Computed values

We ran r2SCAN meta-GGA on intermetallic Ba₄AuZn₃ (Pmm2, no. 25) and found that its stiffness coefficient c44 is 8.9 GPa, its stiffness coefficient c55 is 10.3 GPa and its stiffness coefficient c66 is 1.0 GPa.
We ran r2SCAN meta-GGA on calcium gallium germanide (Ca₂GaGe) (Amm2, no. 38) and found that its stiffness coefficient c44 is 28.9 GPa, its stiffness coefficient c55 is 40.5 GPa and its stiffness coefficient c66 is 45.6 GPa.
When C₆H₆N₂OS₂ (P2₁, no. 4) is calculated with r²SCAN+rVV10, the stiffness coefficient c11 is 26.0 GPa, the stiffness coefficient c12 is 10.9 GPa, the stiffness coefficient c13 is 8.5 GPa, the stiffness coefficient c22 is 15.3 GPa, the stiffness coefficient c23 is 10.8 GPa and the stiffness coefficient c33 is 20.4 GPa.
When intermetallic BaPt₃Ga₂ (P6/mmm, no. 191) is calculated with r2SCAN meta-GGA, the stiffness coefficient c11 is 197 GPa, the stiffness coefficient c12 is 76.6 GPa, the stiffness coefficient c13 is 99.7 GPa, the stiffness coefficient c33 is 237 GPa and the stiffness coefficient c44 is 53.2 GPa.
When intermetallic Cr₄RuRh (F4̄3m, no. 216) is calculated with r2SCAN meta-GGA, the stiffness coefficient c11 is 401 GPa, the stiffness coefficient c12 is 187 GPa and the stiffness coefficient c44 is 147 GPa.
We ran r2SCAN meta-GGA on molybdenum phosphide (Mo₈P₅) (Pm, no. 6) and found that its stiffness coefficient c44 is 167 GPa, its stiffness coefficient c55 is 96.5 GPa, its stiffness coefficient c66 is 166 GPa, its stiffness coefficient c15 is -14.0 GPa, its stiffness coefficient c25 is 9.0 GPa and its stiffness coefficient c35 is 3.2 GPa.
We ran r2SCAN meta-GGA on lanthanum hafnium platinum germanide (La₂HfPt₃Ge₄) (P4̄m2, no. 115) and found that its stiffness coefficient c11 is 178 GPa, its stiffness coefficient c12 is 85.9 GPa, its stiffness coefficient c13 is 99.1 GPa, its stiffness coefficient c33 is 180 GPa and its stiffness coefficient c66 is 38.1 GPa.
When K₃Si(NO₃)F₆ (P6₃/mmc, no. 194) is calculated with r2SCAN meta-GGA, the stiffness coefficient c11 is 54.1 GPa, the stiffness coefficient c12 is 21.3 GPa, the stiffness coefficient c13 is 10.1 GPa, the stiffness coefficient c33 is 46.5 GPa and the stiffness coefficient c44 is 9.9 GPa.
When ordered Cs₀.₅Li₀.₅Cl (C2/c, no. 15) is calculated with r²SCAN+rVV10, the stiffness coefficient c11 is 36.0 GPa, the stiffness coefficient c12 is 8.3 GPa, the stiffness coefficient c13 is 13.0 GPa, the stiffness coefficient c22 is 25.1 GPa, the stiffness coefficient c23 is 10.0 GPa and the stiffness coefficient c33 is 38.6 GPa.
When (C₄H₆O₂N₂)(C₂H₂O₄)·2H₂O (P1̄, no. 2) is calculated with r²SCAN+rVV10, the stiffness coefficient c24 is -10.3 GPa, the stiffness coefficient c25 is 0.1 GPa, the stiffness coefficient c26 is 1.1 GPa, the stiffness coefficient c34 is -1.6 GPa, the stiffness coefficient c35 is -0.3 GPa and the stiffness coefficient c36 is -0.4 GPa.
We ran r2SCAN meta-GGA on intermetallic SrPt₄Ga₆ (P6̄m2, no. 187) and found that its stiffness coefficient c11 is 179 GPa, its stiffness coefficient c12 is 96.7 GPa, its stiffness coefficient c13 is 118 GPa, its stiffness coefficient c33 is 166 GPa and its stiffness coefficient c44 is 50.0 GPa.
We ran r²SCAN+rVV10 on Sr3Ni (Cmcm) and found that its stiffness coefficient c44 is 5.2 GPa, its stiffness coefficient c55 is 11.2 GPa and its stiffness coefficient c66 is 11.2 GPa.
We ran r²SCAN+rVV10 on CdC₂O₄·3H₂O (P1̄, no. 2) and found that its stiffness coefficient c45 is -2.1 GPa, its stiffness coefficient c46 is 1.4 GPa and its stiffness coefficient c56 is -7.1 GPa.
We ran r2SCAN meta-GGA on intermetallic PtAg₅ (Cm, no. 8) and found that its stiffness coefficient c11 is 177 GPa, its stiffness coefficient c12 is 93.7 GPa, its stiffness coefficient c13 is 97.4 GPa, its stiffness coefficient c22 is 174 GPa, its stiffness coefficient c23 is 107 GPa and its stiffness coefficient c33 is 164 GPa.
We ran r2SCAN meta-GGA on intermetallic Mg₂Al (P6̄2m, no. 189) and found that its stiffness coefficient c11 is 94.3 GPa, its stiffness coefficient c12 is 34.0 GPa, its stiffness coefficient c13 is 34.5 GPa, its stiffness coefficient c33 is 68.6 GPa and its stiffness coefficient c44 is 20.3 GPa.
We ran r2SCAN meta-GGA on intermetallic V₄CrRu (Cmmm, no. 65) and found that its stiffness coefficient c11 is 373 GPa, its stiffness coefficient c12 is 143 GPa, its stiffness coefficient c13 is 207 GPa, its stiffness coefficient c22 is 416 GPa, its stiffness coefficient c23 is 142 GPa and its stiffness coefficient c33 is 372 GPa.
When calcium copper nitride (Ca₆Cu₁₆N) (Im3̄m, no. 229) is calculated with r2SCAN meta-GGA, the stiffness coefficient c11 is 130 GPa, the stiffness coefficient c12 is 67.6 GPa and the stiffness coefficient c44 is 45.0 GPa.
We ran r2SCAN meta-GGA on vanadium selenide (V₅Se₈) (C2/m, no. 12) and found that its stiffness coefficient c44 is 50.7 GPa, its stiffness coefficient c55 is 39.8 GPa, its stiffness coefficient c66 is 41.2 GPa, its stiffness coefficient c15 is 1.2 GPa, its stiffness coefficient c25 is -5.4 GPa and its stiffness coefficient c35 is 5.8 GPa.
When molybdenum arsenide (Mo₅As₄) (I4/m, no. 87) is calculated with r2SCAN meta-GGA, the stiffness coefficient c16 is 29.8 GPa.
When C17H15BrO (C2) is calculated with r²SCAN+rVV10, the stiffness coefficient c46 is -1.4 GPa.
When intermetallic ZnGa₆Sn (P1̄, no. 2) is calculated with r2SCAN meta-GGA, the stiffness coefficient c24 is 9.8 GPa, the stiffness coefficient c25 is -5.3 GPa, the stiffness coefficient c26 is -8.2 GPa, the stiffness coefficient c34 is -3.4 GPa, the stiffness coefficient c35 is 2.4 GPa and the stiffness coefficient c36 is 2.9 GPa.
We ran r2SCAN meta-GGA on strontium magnesium titanium oxide (Sr₄MgTi₃O₁₂) (Im3̄m, no. 229) and found that its stiffness coefficient c11 is 291 GPa, its stiffness coefficient c12 is 88.0 GPa and its stiffness coefficient c44 is 78.8 GPa.
We ran r2SCAN meta-GGA on β-magnesium sulphate and found that its stiffness coefficient c11 is 91.8 GPa, its stiffness coefficient c12 is 0.9 GPa, its stiffness coefficient c13 is 22.2 GPa, its stiffness coefficient c22 is 106 GPa, its stiffness coefficient c23 is 7.1 GPa and its stiffness coefficient c33 is 83.8 GPa.
We ran r2SCAN meta-GGA on Ni2PtSn (P4/mmm) and found that its stiffness coefficient c11 is 299 GPa, its stiffness coefficient c12 is 160 GPa, its stiffness coefficient c13 is 152 GPa, its stiffness coefficient c33 is 265 GPa, its stiffness coefficient c44 is 105 GPa and its stiffness coefficient c66 is 85.4 GPa.
We ran r2SCAN meta-GGA on CuAl (Cm) and found that its stiffness coefficient c11 is 204 GPa, its stiffness coefficient c12 is 98.5 GPa, its stiffness coefficient c13 is 87.2 GPa, its stiffness coefficient c22 is 187 GPa, its stiffness coefficient c23 is 92.1 GPa and its stiffness coefficient c33 is 204 GPa.
We ran r2SCAN meta-GGA on lanthanum copper oxide (La₄CuO₇) (C2/m, no. 12) and found that its stiffness coefficient c46 is -21.9 GPa.
When LaSc5Al4 (P4/mmm) is calculated with r2SCAN meta-GGA, the stiffness coefficient c11 is 94.7 GPa, the stiffness coefficient c12 is 43.1 GPa, the stiffness coefficient c13 is 52.4 GPa, the stiffness coefficient c33 is 81.7 GPa, the stiffness coefficient c44 is 65.6 GPa and the stiffness coefficient c66 is 72.5 GPa.
We ran r2SCAN meta-GGA on intermetallic NbPt₆Sn (P4/mmm, no. 123) and found that its stiffness coefficient c11 is 333 GPa, its stiffness coefficient c12 is 190 GPa, its stiffness coefficient c13 is 185 GPa, its stiffness coefficient c33 is 314 GPa, its stiffness coefficient c44 is 57.4 GPa and its stiffness coefficient c66 is 99.4 GPa.
We ran r2SCAN meta-GGA on intermetallic Ni₃PtGa₄ (R3, no. 146) and found that its stiffness coefficient c15 is 2.0 GPa.
When gadolinium aluminum oxide (Gd₄Al₄O₁₁) (Pm, no. 6) is calculated with r2SCAN meta-GGA, the stiffness coefficient c11 is 384 GPa, the stiffness coefficient c12 is 133 GPa, the stiffness coefficient c13 is 110 GPa, the stiffness coefficient c22 is 283 GPa, the stiffness coefficient c23 is 103 GPa and the stiffness coefficient c33 is 300 GPa.
We ran r²SCAN+rVV10 on barium silver niobium sulfide (BaAgNbS₄) (P2₁/m, no. 11) and found that its stiffness coefficient c11 is 74.8 GPa, its stiffness coefficient c12 is 19.2 GPa, its stiffness coefficient c13 is 33.5 GPa, its stiffness coefficient c22 is 33.1 GPa, its stiffness coefficient c23 is 14.5 GPa and its stiffness coefficient c33 is 74.4 GPa.
We ran r2SCAN meta-GGA on intermetallic PdAg (C2/m, no. 12) and found that its stiffness coefficient c11 is 226 GPa, its stiffness coefficient c12 is 89.0 GPa, its stiffness coefficient c13 is 104 GPa, its stiffness coefficient c22 is 212 GPa, its stiffness coefficient c23 is 116 GPa and its stiffness coefficient c33 is 201 GPa.